Computed values

La3ONS2 (space group C2/m), N vacancy by r²SCAN with HSE06 band edges (remark: further charges may be stable) → full width at half maximum of the emission band at room temperature for electron capture at charge +3 0.43 eV
RbCe2Cl6 (space group No. 15) by r²SCAN+U → electron density-of-states effective mass 13 m0, effective density of states at the conduction band edge at room temperature 1.1e+21 cm^-3, E(next same-spin CB) − E(lowest CB) 0.00 eV, separation between E_c↑ and E_c↓ 0.35 eV, hole effective mass 27 m0, effective hole mass for density of states calculations 12 m0
Cu3Ga3Te4Se2 (space group No. 5), H_i center by r²SCAN+rVV10 with HSE06 band edges → trap level E_t − E_v (+/-) 0.65 eV, trap depth E_c − E_t (+/-) 0.66 eV
C9H10AgNO2 (space group No. 4) by r²SCAN+rVV10 → band gap pressure coefficient -94.0 meV/GPa, calculated slope of E_g versus the natural logarithm of volume 1.44 eV, calculated a_V (lowest direct gap) 1.81 eV, bulk modulus of elasticity 15.3 GPa
Y3Pt2 (space group No. 148) by DFT (r2SCAN) → spectral width of the indefinite-permittivity range 0.00 eV, average interband ε₂ between 800 and 2500 nm 42
KBS4O14 (space group No. 9) by DFT (r2SCAN) → electron effective mass along the a axis 0.72 m0, electron effective mass along b 0.82 m0, out-of-plane (⊥ ab) electron effective mass m* 0.84 m0
Cs3Tm2YS6 (space group C2/m) by hybrid DFT (HSE06) (remark: 4f levels left out) → calculated band gap E_g 3.02 eV
SnGeSe4 (space group P-42c) by hybrid DFT (HSE06) (remark: doubtful: it includes the strain energy of another functional's geometry) → ΔE_f -0.32 eV per atom
ZnBeTe2 (space group No. 31), Al_Zn center, in the growth that favours it most by r²SCAN+rVV10 with HSE06 band edges → formation energy in the +1 charge state with the Fermi level at the valence band maximum -0.64 eV, formation energy in the 0 charge state with the Fermi level at the valence band maximum 1.64 eV, formation energy in the -1 charge state with the Fermi level at the valence band maximum 3.28 eV
NaReH2Cl8 (space group No. 2) by r²SCAN+rVV10 → average spin moment per Re atom including induced moments 2 Bohr magnetons
Sr3SnAt2 (space group Immm) by r²SCAN+rVV10 → atomic volume 41.8 A^3/atom
ScAuZn2 (space group No. 225) by DFT (r2SCAN) → mean Bader atomic volume of scandium 11.0 Å³, mean Bader atomic volume of gold 23.6 Å³, mean Bader atomic volume of zinc 14.8 Å³
TiMnV4Mo2 (space group No. 59), 2 + 2 superlattice by DFT (r2SCAN) → ΔE_f -0.02 eV per atom
Fe6Ga2Al (space group No. 12) by DFT (r2SCAN) (remark: metallic, and in good metals electrons carry most of the heat) → ratio of bulk modulus to shear modulus 2.74, longitudinal sound velocity 5.60 km/s, speed of sound (transverse waves) 2.78 km/s, average sound velocity 3.12 km/s, Debye temperature θ_D 400 K, glass limit of κ_lat 1.2 W/m-K
BaLaAu2Sn2 (space group No. 164) by DFT (r2SCAN) → spectral width of the indefinite-permittivity range 0.00 eV, average interband ε₂ between 800 and 2500 nm 25
YAgSi2 (space group No. 63) by DFT (r2SCAN) → second-order elastic constant C11 155 GPa, second-order elastic constant C12 71.6 GPa, second-order elastic constant C13 55.3 GPa, second-order elastic constant C22 190 GPa, second-order elastic constant C23 80.5 GPa, second-order elastic constant C33 159 GPa
Ba4YMo3O12 (space group No. 71) by r²SCAN+U → second-order elastic constant C11 315 GPa, second-order elastic constant C12 83.5 GPa, second-order elastic constant C13 80.4 GPa, second-order elastic constant C22 316 GPa, second-order elastic constant C23 78.6 GPa, second-order elastic constant C33 298 GPa
YbFe(OH)2Cl2 (space group No. 8) by hybrid DFT (HSE06) → largest absolute integrated magnetization in any Fe atomic sphere 3.53 Bohr magnetons
CaFeF5 (space group No. 14) by r²SCAN+U → rms displacement of Ca along the a axis at 298 K 0.092 Å, square root of the b-axis mean-square displacement of Ca at 298 K 0.089 Å, r.m.s. amplitude of thermal vibration of Ca along the c-axis at T = 298 K 0.093 Å, rms displacement of Fe along the a axis at 298 K 0.083 Å, square root of the b-axis mean-square displacement of Fe at 298 K 0.085 Å, r.m.s. amplitude of thermal vibration of Fe along the c-axis at T = 298 K 0.079 Å
AuAl2 (111) contact to monolayer GeSe by r²SCAN+rVV10 with HSE06 band edges (remark: the sheet didn't stay whole; this method failed a lab check: a barrier's change between two contacts, against spectra) → n-type SBH 0.923 eV, p-type SBH 0.947 eV
YScO2S (space group No. 99) by DFT (r2SCAN) → size of the S NMR quadrupolar coupling C_Q 1.08 MHz, highest NQR transition frequency for S 0.539 MHz
SrPt2Ga2 (space group No. 129) by DFT (r2SCAN) → volume-normalized absorption cross section of a small nanosphere in water (400–700 nm) 27 μm²/μm³, volume-normalized absorption cross section of a small nanosphere in water (700–1350 nm) 4.9 μm²/μm³
LiAgC2 (space group P-6m2), (11-20) surface, 9.4 Å film by optB88-vdW → surface ionization potential 6.15 eV
Y5SnSe5 (space group C2/m) by r²SCAN+rVV10 → mean Bader atomic volume of yttrium 15.9 Å³, mean Bader atomic volume of tin 39.0 Å³, mean Bader atomic volume of selenium 35.6 Å³
SnGeTe3 (space group No. 14) by r²SCAN+rVV10 → mean first-shell distance at the Te site 2.617 Å
Be3ZnS3Se (space group No. 160) by DFT-PBEsol → θ_D^el 500.3 K
LaCe3Pr2N6 (space group No. 12) by DFT (r2SCAN) → lanthanum electric field gradient (V_zz) -6.07 ×10²¹ V/m², EFG asymmetry parameter η at the La site 0.29, size of the La NMR quadrupolar coupling C_Q 30.3 MHz, highest NQR transition frequency for La 6.43 MHz
K2OsBr6 (space group C2/m), (001) surface, 17.8 Å film by vdW-DF-C09 → calculated band gap E_g 0.00 eV
Y2CuZn2 (space group No. 12) by DFT (r2SCAN) → reflectivity (450 nm) 46 %, reflectivity (550 nm) 57 %, reflectivity (633 nm) 62 %, reflectivity (650 nm) 63 %
Li3Zn2SbO6 (space group No. 12), H_i center, in the growth that favours it most by r²SCAN with HSE06 band edges → formation energy in the +1 charge state with the Fermi level at the valence band maximum -1.73 eV, formation energy in the -1 charge state with the Fermi level at the valence band maximum 6.37 eV
VAgAl (space group No. 129) by DFT (r2SCAN) → volume-normalized absorption cross section of a small nanosphere in water (400–700 nm) 12 μm²/μm³, volume-normalized absorption cross section of a small nanosphere in water (700–1350 nm) 5.1 μm²/μm³
Mo2Te3Se (space group No. 156) by r²SCAN with spin–orbit coupling (remark: The undoped crystal's own electrons and holes change the coefficient by 10 μV/K or more up to 10¹⁸ per cm³ at 600 K and up to 10¹⁹ at 900 K, and the second set's often at heavier doping and lower temperature too. Those values, of which some even have their sign reversed, hang on the gap, and on giving electrons and holes the same relaxation time. r2SCAN usually makes a gap too narrow. HSE06 gives these bands a gap of 0.95 eV) → n_i at room temperature 2e+14 cm^-3, n_i at 600 K 3.1e+17 cm^-3, n_i at 900 K 5.1e+18 cm^-3